DFT results

PBE gives ZrCrMn intermetallic [Amm2] a net magnetic moment of 0.00 μB per formula unit. r2SCAN+U predicts that Co2LiP3O10 [P21/m] has a magnetic moment of 0.00 μB per formula unit. r2SCAN+U predicts that Ba2LaUO6 (barium lanthanum uranium oxide) [I4/m] has a total magnetic moment of 0.00 μB per formula unit. WC predicts that CoBi2O6 (cobalt bismuth oxide) [P-31m] (remark: other calculations of this phase find no net moment) has a net moment per formula unit of 3.14 μB. r²SCAN gives MnFe5Si4 (manganese iron silicide) [Cmcm] a net moment per formula unit of 12.91 μB. r²SCAN predicts that Zr2Ni2AlSb (zirconium nickel aluminum antimonide) [R3m] has a M_tot of 0.00 μB per formula unit. r²SCAN predicts that Ag5O2 [R-3m] has a M_tot of 0.00 μB per formula unit. r2SCAN+U gives NiF3 (nickel fluoride) [Fm-3m] a magnetic moment of 1.0 μB per formula unit. r²SCAN predicts that HfPdGa5 intermetallic [P4/mmm] has a net magnetisation per formula unit of 0.00 Bohr magnetons. r²SCAN predicts that SrGa2O4 [P21/c] has a net moment per formula unit of 0.00 μB. HSE06 predicts that InCuFe2S4 (indium copper iron sulfide) [I-42m] has a magnetic moment of 0.00 μB per formula unit. r2SCAN+D4 predicts that SCl3AsF6 [P63] has a total spin moment per formula unit of 0.00 μB.